Calculated properties

DFT (r2SCAN) run on O2SU2 (P-3m1, no. 164) finished: conventional cell volume (Z = 1) = 88.80 Å³
DFT (r2SCAN) run on CdTe2Zn (P-4m2, no. 115) finished: conventional cell volume = 127.2 Å³, number of formula units Z = 1